compound, space group, theory, cell volume V (12 atoms) [Å³]
TiNbTe4, P21/m, r2SCAN+D4, 328.1